Calculated properties

Within r2SCAN meta-GGA, ZrGaSi [Cmcm] is found to have a real permittivity ε′ at 633 nm of 12 and an Im(ε) at 633 nm of 18.
YRhTe [F-43m] was studied in DFT-LDA, where its directional harmonic mean hole mass ⟨1/m<sub>h</sub>*⟩⁻¹ equals 0.165 m_e, its Voigt–Reuss–Hill shear modulus equals 52.33 GPa, its Hill-averaged Young's modulus equals 136.8 GPa, its elastic stiffness c11 equals 193.8 GPa and its elastic stiffness c12 equals 80.36 GPa.
Within N12, Ca2AlCrF10 [P-1] is found to have a total magnetic moment per atom of 0.21 Bohr magnetons per atom.
Within r2SCAN meta-GGA, Au<sub>2</sub>Zn<sub>3</sub> [P-3m1] is found to have an unscreened plasma frequency of 7.70 eV, a Fermi velocity v<sub>F</sub> (rms) of 11.6 ×10⁵ m/s, a resistivity–mean free path product (ρλ) of 9.95 ×10⁻¹⁶ Ω m², a ħω_p,min of 7.22 eV, a largest principal plasma frequency of 7.93 eV and a resistivity × MFP along the best axis of 9.60 ×10⁻¹⁶ Ω m².